Task: estimate the r2SCAN+SOC result for C4Hf3Mo3Nb2 in P3m1.
Answer: density of states within about 0.4 eV of the Fermi level 0.678 states/eV per atom